## filled skutterudite UFe4P12
DFT-r2SCAN results
me*: 11.00 m_0

## LiY2OsO6 (P21/c)
DFT-r2SCAN results
me*: 4.50 m_0

## Rb2SrPaS4 (P2/m)
r²SCAN+rVV10 results
me*: 4.30 m_0

## palmierite-type strontium orthovanadate
DFT-r2SCAN results
me*: 2.21 m_0

## Cs4Ag2AsP (Amm2)
mTASK results
remark: doubtful
me*: 0.56 m_0

## C15H23NO5 (P1)
r²SCAN+rVV10 results
me*: 4.70 m_0

## U3Pd3Sb4 (I-43d)
DFT-r2SCAN results
me*: 9.80 m_0

## Y3BiO6 (R-3)
AM05 results
me*: 2.70 m_0

## Hf3SnS5Se3 (P3m1)
TM results
me*: 0.54 m_0

## Ce2O(CN2)2 (C2/c)
DFT-r2SCAN results
me*: 23.00 m_0

## La3Hf2O4N3 (Imm2)
DFT-r2SCAN results
me*: 1.20 m_0

## Sr2TeO5 (Cmcm)
DFT-r2SCAN results
me*: 0.60 m_0

## C15H16N2O5S (P-1)
r²SCAN+rVV10 results
me*: 20.00 m_0

## C21H30AgF6Sb (R3)
r²SCAN+rVV10 results
me*: 3.50 m_0

## KTaO3 (potassium tantalate) (Pm-3m), +1% biaxial strain in the (110) plane, other dimensions held
DFT-r2SCAN results
me*: 0.42 m_0
experiment: unstrained KTaO3 (perovskite, Pm-3m): electron mass 0.8 m_e (density-of-states, Seebeck coefficient)

## Rb2LiGaCl6 (P-3m1)
r²SCAN+rVV10 results
me*: 0.77 m_0